Task: estimate the DFT (r2SCAN) result for HfTiFeIr in #216.
Answer: unit cell volume (Z = 4) 248.6 Å³ and volume per atom 15.54 Å³

Task: estimate the DFT (r2SCAN) result for ordered Ge0.5Si0.5O2 in #1.
Answer: unit cell volume 222.0 Å³, number of atoms in the cell 12 and volume per atom 18.50 Å³

Task: estimate the r2SCAN+rVV10 result for MgZnS2 in P-4m2.
Answer: unit cell volume 83.60 Å³ and number of formula units Z 1

Task: estimate the r2SCAN+rVV10 result for MgSO3·5H2O in #2.
Answer: unit cell volume (Z = 2) 338.8 Å³

Task: estimate the DFT (r2SCAN) result for CrGeO3(OH) in #9.
Answer: unit cell volume (Z = 4) 238.3 Å³

Q: What does SevenNet-l3i5 (machine-learned potential) give for Pb2P2O5 in Immm?
A: The unit cell volume (Z = 2) is 361.8 Å³ and the volume per atom is 20.10 Å³.

Task: estimate the r2SCAN+rVV10 result for NaAuSe in #67.
Answer: unit cell volume 306.2 Å³ and number of formula units Z 4

Task: estimate the AM05 result for Na2LiRhH6 in #164.
Answer: unit cell volume (Z = 1) 117.9 Å³

Task: estimate the PET-OMat-S (machine-learned potential) result for GaAl2As2Bi in #8.
Answer: unit cell volume 319.0 Å³ and number of formula units Z 2

Q: What does DFT (r2SCAN) give for LuInF6 in #74?
A: The unit cell volume (32 atoms) is 729.9 Å³.

Q: What does DFT (r2SCAN) give for LiCr5As6 in #58?
A: The unit cell volume (24 atoms) is 399.4 Å³.

Task: estimate the SevenNet-l3i5 (machine-learned potential) result for Sr6GaBiO2 in #123.
Answer: unit cell volume 279.8 Å³ and number of atoms in the cell 10

Q: What does MACE-MPA-0 (machine-learned potential) give for Y2CuZnSb2O2 in #115?
A: The unit cell volume (8 atoms) is 156.6 Å³.

Q: What does r2SCAN+rVV10 give for Li2Ba4MgIrO6F6 in #139?
A: The unit cell volume is 514.4 Å³ and the number of atoms in the cell is 40.

Task: estimate the DFT (r2SCAN) result for MnFePtPd in P4mm (remark: not the ground state).
Answer: unit cell volume 58.60 Å³, number of atoms in the cell 4 and volume per atom 14.65 Å³

Q: What does DFT (r2SCAN) give for SiGe10C3 in #44?
A: The unit cell volume is 501.9 Å³ and the number of formula units Z is 2.

Task: estimate the r2SCAN+rVV10 result for Tl2WCl8 in #12.
Answer: unit cell volume (Z = 2) 673.9 Å³

Task: estimate the PET-MAD-S 1.6+D3(BJ) (machine-learned potential) result for W4S4TeSe3 in #8.
Answer: unit cell volume 476.1 Å³ and number of formula units Z 2

Task: estimate the GFN1-xTB (tight binding) result for fluorite-type CoSi2.
Answer: unit cell volume (Z = 4) 164.2 Å³

Q: What does DFT (r2SCAN) give for Hf2GeAs3 in #115?
A: The unit cell volume (6 atoms) is 111.5 Å³.

Task: estimate the DFT (r2SCAN) result for Cr5Au3 in #123 (remark: doubtful: it relaxed to a cell whose proportions differ from the given one's by over 8%).
Answer: unit cell volume (Z = 1) 127.1 Å³

Task: estimate the HSE06+D3 result for HgSn7(SCN)8F8 in #8.
Answer: unit cell volume (80 atoms) 1517 Å³

Task: estimate the DFT (r2SCAN) result for B19 Mg0.5Cd0.5.
Answer: unit cell volume 83.52 Å³ and number of atoms in the cell 4

Q: What does r2SCAN+rVV10 give for Co3Si in P63/mmc?
A: The unit cell volume (Z = 2) is 80.44 Å³.